Q: What does r2SCAN+U+rVV10 give for Rb3Ag2VBr9 (space group P-3m1)?
A: The net magnetic moment μ is 0.20 μ_B/atom.